Simulation summary

| Formula | Space group | Method | Result |
|---|---|---|---|
| Mn6Ge2CN | P-4m2, no. 115 | r2SCAN | energy above hull 11 meV/atom; cohesive energy 4.21 eV/atom; states at Fermi level 0.35 per eV per atom; unenhanced Sommerfeld coefficient 8.3 mJ/(mol K²); density 6.47 g/cm³ |
| K2MoO2(P2O7) | C2/c | r2SCAN | vibrational entropy (50 K) 29 J/(mol K); vibrational entropy (100 K) 90 J/(mol K); vibrational entropy (200 K) 199 J/(mol K); vibrational entropy (298 K) 287 J/(mol K); vibrational entropy (600 K) 479 J/(mol K); vibrational entropy (1000 K) 643 J/(mol K) |
| titanium tantalum nitride (TiTa3N4) | Pm-3m, no. 221 | r2SCAN | energy above hull 265 meV/atom; cohesive energy 7.20 eV/atom; states at Fermi level 0.42 per eV per atom; unenhanced Sommerfeld coefficient 7.84 mJ/(mol K²); density 12.95 g/cm³; formation energy with spin-orbit coupling -1.232 eV/atom |
| intermetallic Nb4Al3 | P6/mmm, no. 191 | PBEsol+DMFT | electronic heat capacity coefficient γ 18.060 mJ/(mol K²) |